DFT results

With r2SCAN+U shifted to the HSE06 gap, we obtain for GaNiTeO6 (P-31c) a limiting efficiency of a 0.5-micrometre-thick solar cell based on the direct absorption spectrum of 29.2 %.